Formula, Space group, Theory, Remark, Result
MnVI4, P2/m, r2SCAN+U+rVV10, -, mh* along b 1.6 m_0; hole eff. mass (2° from [10−1]) 13 m_0; effective hole mass mh parallel to [101] 25 m_0
C11H14N2O, C2/c, r2SCAN+rVV10 shifted to the HSE06 gap, -, index of refraction at 589 nm for light polarized 17° from the c-axis 1.55; refractive index along the b axis at 589 nm 1.59; index of refraction at 37° to the a-axis for a wavelength of 589 nm 1.72
P63/mmc AuSn(0001) on Fm-3m LaN(100), -, r2SCAN+rVV10, -, smallest cross-interface atomic separation 2.13 angstrom
ZnInGa3, I4mm, DFT (r2SCAN), "metallic, and in good metals electrons carry most of the heat", "bulk/shear modulus ratio 3.02; vl 3.50 km s⁻¹; shear-wave speed cs 1.68 km s⁻¹; average sound speed v_avg 1.89 km s⁻¹; Debye temperature 209 K; κph,min 0.53 W m⁻¹ K⁻¹"